Simulation summary

At the r2SCAN meta-GGA level, Al1 O3 Pb1 in P-31m shows a unit cell volume of 149.3 Å³ and a number of atoms in the cell of 10.
At the r2SCAN+rVV10 level, Fe1 S6 Ta2 in C2/m shows a unit cell volume (18 atoms) of 364.1 Å³.
According to r2SCAN meta-GGA, Al1 Sr8 in I4/mmm has a unit cell volume (Z = 2) of 863.6 Å³ and a volume per atom of 47.98 Å³.
According to r2SCAN meta-GGA, Ag14 Eu2 Pd3 in R-3m has a unit cell volume (hexagonal axes, 57 atoms) of 1097 Å³ and a volume per atom of 19.24 Å³.
At the DFT (PBE) level, tetragonal CsO2 shows a unit cell volume of 146.4 Å³ and a number of atoms in the cell of 6.
According to DFT-LDA, Nb1 Se8 V1 Y2 in I-4 has a unit cell volume of 583.0 Å³ and a number of formula units Z of 2.
According to DFT (PBEsol), Mn2IrAl in F-43m (remark: doubtful) has a unit cell volume (16 atoms) of 199.8 Å³.
According to r2SCAN meta-GGA, Ba2 Pd1 Rh1 in P21/m has a unit cell volume (Z = 2) of 246.0 Å³.
At the GFN1-xTB (tight binding) level, N4 Nb1 V3 in P4/mmm shows a unit cell volume (8 atoms) of 64.20 Å³.
At the DFT-LDA level, Al1 Br1 H1 I1 in P-3m1 shows a unit cell volume of 152.2 Å³ and a number of atoms in the cell of 8.
At the DFT (PBEsol) level, Mg2 Si2 Zn1 in P2/c shows a unit cell volume (Z = 2) of 185.9 Å³ and a volume per atom of 18.59 Å³.
According to MS2, RuNiAl2 in Fm-3m has a unit cell volume (Z = 4) of 200.3 Å³.